Calculations on ScMg2Pd5 in I4/mmm with r2SCAN meta-GGA yield a Drude plasma frequency of 4.37 eV, an rms band velocity at the Fermi level of 5.97 ×10⁵ m/s, a λ × ρ_0 of 16.2 ×10⁻¹⁶ Ω m², a ħω_p,min of 4.15 eV, a largest principal plasma frequency of 4.79 eV and a resistivity scaling figure of merit ρλ for the best axis of 13.8 ×10⁻¹⁶ Ω m².